Simulation summary

[r²SCAN] strontium platinum aluminum germanide SrPtAl2Ge (space group I4mm): occupation n_5d per Pt atom = 9.1, normalized first moment of the occupied Pt 5d projected density of states about EF = -3.96 eV, occupation n_3p per Al atom = 2.1, normalized first moment of the occupied Al 3p projected density of states about EF = -3.79 eV, occupation n_4s per Ge atom = 1.4, normalized first moment of the occupied Ge 4s projected density of states about EF = -8.56 eV
[r²SCAN] Ti-Ta-Mo compound Ti4TaMo (space group C2/m): occupation n_3d per Ti atom = 2.9, normalized first moment of the occupied Ti 3d projected density of states about EF = -1.28 eV, occupation n_5d per Ta atom = 4.1, normalized first moment of the occupied Ta 5d projected density of states about EF = -1.63 eV, occupation n_4d per Mo atom = 5.6, normalized first moment of the occupied Mo 4d projected density of states about EF = -1.70 eV
[r2SCAN+U] NiS3O9 (space group Cc): occupation n_3d per Ni atom = 8.2, Ni 3d-band center vs. VBM (occupied states) = -2.70 eV, occupation n_3p per S atom = 1.6, S 3p-band center vs. VBM (occupied states) = -6.00 eV, occupation n_2p per O atom = 4.8, O 2p-band center vs. VBM (occupied states) = -3.33 eV
[r²SCAN] calcium nickel boride Ca2Ni3B6 (space group Cmmm): occupation n_3d per Ni atom = 8.7, normalized first moment of the occupied Ni 3d projected density of states about EF = -2.30 eV, occupation n_2p per B atom = 2.7, normalized first moment of the occupied B 2p projected density of states about EF = -3.73 eV
[r²SCAN] lanthanum copper gold silicide LaCuAuSi2 (space group I-4m2): occupation n_5d per La atom = 2.4, normalized first moment of the occupied La 5d projected density of states about EF = -2.89 eV, occupation n_4f per La atom = 0.2, normalized first moment of the occupied La 4f projected density of states about EF = -2.13 eV, occupation n_3d per Cu atom = 9.7, normalized first moment of the occupied Cu 3d projected density of states about EF = -3.31 eV
[r²SCAN] TlEuMo2O8 (space group P4/nnc): occupation n_4f per Eu atom = 6.2, Eu 4f-band center vs. VBM (occupied states) = -0.87 eV, occupation n_4d per Mo atom = 3.4, Mo 4d-band center vs. VBM (occupied states) = -3.93 eV, occupation n_2p per O atom = 4.7, O 2p-band center vs. VBM (occupied states) = -2.21 eV
[r²SCAN] calcium bismuth scandium oxide Ca2BiScO6 (space group P2_1/c): occupation n_6s per Bi atom = 0.9, Bi 6s-band center vs. VBM (occupied states) = -8.15 eV, occupation n_6p per Bi atom = 1.1, Bi 6p-band center vs. VBM (occupied states) = -3.58 eV, occupation n_3d per Sc atom = 1.2, Sc 3d-band center vs. VBM (occupied states) = -2.03 eV
[r²SCAN] barium palladium arsenide Ba2Pd6As3 (space group P-62m): occupation n_5p per Ba atom = 6.0, normalized first moment of the occupied Ba 5p projected density of states about EF = -13.14 eV, occupation n_4d per Pd atom = 9.4, normalized first moment of the occupied Pd 4d projected density of states about EF = -2.78 eV, occupation n_4s per As atom = 1.7, normalized first moment of the occupied As 4s projected density of states about EF = -11.26 eV
[r2SCAN+rVV10] Fr2SnTe2Se (space group C2/m): occupation n_5s per Sn atom = 1.3, Sn 5s-band center vs. VBM (occupied states) = -7.51 eV, occupation n_5p per Sn atom = 2.2, occupation n_5s per Te atom = 1.8, Te 5s-band center vs. VBM (occupied states) = -9.72 eV, occupation n_5p per Te atom = 4.8
[r2SCAN+rVV10] C15H15FN4O2S2 (space group P-1): occupation n_2p per C atom = 2.7, C 2p-band center vs. VBM (occupied states) = -5.26 eV, occupation n_1s per H atom = 0.7, H 1s-band center vs. VBM (occupied states) = -5.76 eV, occupation n_2p per O atom = 4.5, O 2p-band center vs. VBM (occupied states) = -3.58 eV
[r²SCAN] La-Rh-Cu-Sn compound La2RhCu3Sn4 (space group P-4m2): occupation n_3d per Cu atom = 9.7, normalized first moment of the occupied Cu 3d projected density of states about EF = -3.37 eV, occupation n_5s per Sn atom = 1.4, normalized first moment of the occupied Sn 5s projected density of states about EF = -7.67 eV, occupation n_5p per Sn atom = 2.9, normalized first moment of the occupied Sn 5p projected density of states about EF = -2.93 eV
[r²SCAN] zirconium carbide Zr2C (space group Pnma): occupation n_4d per Zr atom = 2.9, normalized first moment of the occupied Zr 4d projected density of states about EF = -1.99 eV, occupation n_2p per C atom = 3.3, normalized first moment of the occupied C 2p projected density of states about EF = -3.08 eV